Simulation summary

Task: estimate the r2SCAN result for the (11-23) surface of Ru3OsSi4 [R3] (remark: may be polar).
Answer: surface energy 2.37 J/m²

Task: estimate the r2SCAN result for the (001) surface of KBa2V4Si2N11 [P4bm] (remark: may be polar).
Answer: surface energy 1.47 J/m²

Task: estimate the r2SCAN result for the (331) surface of LiScCuAl [F-43m].
Answer: surface energy 1.44 J/m²

Task: estimate the r2SCAN+rVV10 result for the (10-10) surface of KMoF7 [R3].
Answer: surface energy 0.24 J/m²

Q: What does r2SCAN give for the (110) face of FeRhPdZn [#216] (slab thickness = 6.3 Å)?
A: The surface energy is 1.79 J/m².

Q: What does r2SCAN+U give for the (0001) face of NaNiIO₆ [#149] (NSP calculation) (remark: may be polar)?
A: The surface energy is 0.91 J/m².

Task: estimate the r2SCAN+U result for the (0001) face of vanadium dioxyfluoride [#152].
Answer: surface energy 0.49 J/m²

Task: estimate the r2SCAN result for the (001) surface of Cu2HgSiTeS3 [Cm] (remark: perhaps lowered by a distortion).
Answer: surface energy 0.58 J/m²

Q: What does r2SCAN give for the (114) face of Mg₂HgAs₂ [#142]?
A: The surface energy is 0.53 J/m².

Q: What does r2SCAN+D3(BJ) give for the (010) face of Pt₅PdGe₂Si [#38] (slab thickness = 17.1 Å) (remark: doubtful: it includes the strain energy of another functional's geometry)?
A: The surface energy is 1.82 J/m².

Task: estimate the r2SCAN result for the (111) surface of K3Ge13Si4 [Fd-3m].
Answer: surface energy 0.37 J/m²

Q: What does r2SCAN give for the (010) face of bismuth tungstate [#12] (Bi₂WO₆ termination above Bi₂WO₆)?
A: The surface energy is 0.60 J/m².

Task: estimate the r2SCAN result for the (100) face of KNOF₂ [#62] (2 F termination above K).
Answer: surface energy 0.28 J/m²

Q: What does r2SCAN+rVV10 give for the (001) face of Mg₂Sn₂As₃P [#5] (a half-occupied layer of As termination above Mg)?
A: The surface energy is 0.88 J/m².

Q: What does r2SCAN give for the (01-12) face of Mn₃FeSi₄ [#146]?
A: The surface energy is 1.86 J/m².

Task: estimate the r2SCAN result for the (101) face of YAg₄Al₂ [#139].
Answer: surface energy 1.20 J/m²

Q: What does PBEsol give for the (001) face of Pt₈Ge [#139] (slab thickness = 4.0 Å)?
A: The surface energy is 2.01 J/m².

Q: What does r2SCAN give for the (0001) face of HfCo₃ [#166]?
A: The surface energy is 2.40 J/m².

Task: estimate the r2SCAN result for the (011) face of sodium calcium pyrophosphate [#2] (Ca termination above 2 O).
Answer: surface energy 0.70 J/m²

Task: estimate the r2SCAN result for the (100) face of BaPdF₄ [#140] (2 F termination above BaPd).
Answer: surface energy 0.43 J/m²

Q: What does HSE06 give for the (100) face of WRu₃ [#139] (slab thickness = 5.7 Å) (remark: doubtful: it includes the strain energy of another functional's geometry)?
A: The surface energy is 3.53 J/m².

Task: estimate the MACE-MPA-0 (machine-learned potential) result for the (001) face of Ba₂PbF₆ [#71] (slab thickness = 12.8 Å).
Answer: surface energy 0.54 J/m²

Q: What does r2SCAN give for the (011) face of W₃B [#63]?
A: The surface energy is 3.30 J/m².

Q: What does r2SCAN+U give for the (0001) surface of Ni2FeRuO6 [R3]?
A: The surface energy is 1.15 J/m².

Q: What does r2SCAN give for the (010) face of Pd₅Sn [#65] (slab thickness = 11.4 Å)?
A: The surface energy is 1.67 J/m².

Q: What does HSE06 give for the (10-10) face of SrZn₂ [#194] (slab thickness = 15.0 Å) (remark: doubtful: it includes the strain energy of another functional's geometry)?
A: The surface energy is 0.50 J/m².

Task: estimate the r2SCAN result for the (001) surface of NdCrO3 [Pnma].
Answer: surface energy 1.73 J/m²

Q: What does r2SCAN give for the (010) face of Ta₃AlC [#63] (Al termination above 2 Ta)?
A: The surface energy is 2.61 J/m².

Task: estimate the r2SCAN result for the (100) face of YMn₂GeC [#63].
Answer: surface energy 1.82 J/m²

Task: estimate the LDA result for the (20-21) face of SrLaNi₈B₂ [#191] (NSP calculation).
Answer: surface energy 2.04 J/m²

Task: estimate the PBEsol result for the (110) face of TiNbRu₂ [#123] (slab thickness = 8.6 Å).
Answer: surface energy 2.55 J/m²

Q: What does r2SCAN give for the (001) face of RaGd₂O₄ [#62] (NSP calculation)?
A: The surface energy is 0.82 J/m².